## BaSr3Pt5 in Cm
the learned potential PET-MAD, at its own relaxed structure and not DFT's results
MLIP-relaxed volume: 25.93 A^3/atom
E_f (MLIP energies, MLIP-relaxed geometries): -0.816 eV atom⁻¹
ΔE_MLIP vs. competing phases (all phases MLIP-relaxed): 109 meV per atom